Simulation summary

crystal	symmetry	system	functional	remark	result
Be2PN3	Cmc21	-	an optimally tuned hybrid (PBE-based)	-	excess of the minimum direct energy gap over Eg as predicted by the optimally tuned hybrid 0.15 eV; tuned short-range Hartree–Fock exchange fraction 30.4 %; ⟨r²⟩ − ⟨r⟩² of the Wannier function used for tuning 1.21 Å²
NZP-type BaZr4(PO4)6	-	Cl_O center, 18f (0.07, 0.22, 0.7), growth conditions giving the lowest defect formation energy	r2SCAN with HSE06 band edges	-	formation energy with the Fermi level at midgap 1.04 eV
ordered Cu2Cd0.5Zn0.5SnS4	No. 111	-	r2SCAN shifted to the HSE06 gap	-	calculated absorption onset energy minus bandgap 0.02 eV; threshold energy for direct absorption of 10 per micrometer 2.13 eV; direct absorption coefficient at 589 nm 9.5 per μm; limiting efficiency of a 0.5-micrometre-thick solar cell based on the direct absorption spectrum 32.5 %
TiNb2In	No. 123	-	DFT (r2SCAN)	elastically unstable	D_calc 7.89 g/cc